DFT results

When Mg3Zn5O8 in P3m1 is calculated with DFT (r2SCAN), the volume of the unit cell is 188.9 Å³, the number of atoms in the cell is 16 and the volume per atom is 11.81 Å³.
We ran DFT-PBEsol on LaGeO2Br in I4mm and found that its volume of the unit cell (Z = 2) is 183.9 Å³ and its volume per atom is 18.39 Å³.